Simulation summary

When Mg$_2$Cd$_2$O$_3$(OH)$_2$ (P-3m1) is calculated with r2SCAN+rVV10, the unit cell volume is 109.4 Å³ and the number of atoms in the cell is 11.